{"compound": "ordered BeBr0.5Cl1.5", "space_group": "Cm", "method": "r2SCAN+rVV10", "volume of the conventional unit cell (12 atoms) [Å³]": 276.1, "volume per atom [Å³]": 23.01}